Computed values

According to r2SCAN, full-Heusler Ni2TiSn has a density ρ of 8.45 g/cc, an energy relative to competing phases of 55 meV atom⁻¹, a crystal binding energy relative to isolated atoms of 4.74 eV/atom and a total DOS at the Fermi energy of 0.58 per eV per atom. In the lab, it shows a density of 8.35 g/cm³ (AlCu2Mn type, powder, X-ray density).
At the r2SCAN level, HfTiN in #31 shows a lowest zone-center optical phonon frequency (negative if imaginary) of 68.77 cm⁻¹.
According to r2SCAN, BaAc2P2 in #129 has a magnetic moment per atom of 0.02 μB/atom.
At the r2SCAN level, LiBaBr3 in #62 shows a magnetic moment per atom of 0.00 μB/atom.
According to r²SCAN+rVV10, Y(BH4)Br2 in #12 has a mean atomic volume of 17.7 Å³/atom.
According to PBEsol, Tl2CsScF6 in #87 has a calculated minimum direct energy gap of 4.132 eV.
According to MACE-MPA-0+D3(BJ) (machine-learned potential), a 2D sheet of Sb2Se2Te in #160 (3L) has a cleavage energy of 0.44 J/m².
According to HSE06@PBE, zinc-blende SiGe in F-43m has a calculated minimum direct energy gap of 2.495 eV.
According to r2SCAN, Cs3Ta2Te6 in C222 has a density ρ of 5.25 g/cc, a crystal binding energy relative to isolated atoms of 3.73 eV/atom and a total DOS at the Fermi energy of 0.133 per eV per atom.
According to PBE, gallium antimonide (+2% biaxial strain parallel to (001), zero out-of-plane strain) has a total energy per atom referenced to zero strain of 7.442 meV atom⁻¹ and an average in-plane stress (tensile positive) of 1.877 GPa.
According to WC, titanium difluoride in #225 has a calculated bandgap energy of 0.34 eV.
According to r2SCAN, NaTaN2 in #166 (NSP calculation) has a modulus of rigidity (G) of 107 GPa and a modulus of elasticity of 258 GPa.
According to PBEsol, BeMgZnTe3 in P3m1 has a calculated bandgap energy of 1.77 eV.
At the r²SCAN+rVV10 level, Pb2NiMoO6 in #225 shows a density ρ of 9.01 g/cc, an energy relative to competing phases of 50 meV atom⁻¹ and a crystal binding energy relative to isolated atoms of 5.07 eV/atom.
At the r2SCAN level, Cs2ZnF4 in #63 shows a density ρ of 4.04 g/cc, an energy relative to competing phases of 64 meV atom⁻¹ and a crystal binding energy relative to isolated atoms of 3.68 eV/atom.
At the PBEsol level, ZrAg in #129 (keeping the TiAg lattice) shows a ρλ figure of merit for basal-plane transport of 10.87 10⁻¹⁶ Ω m² and a c-axis resistivity scaling figure of merit (ρ0λ) of 16.06 10⁻¹⁶ Ω m².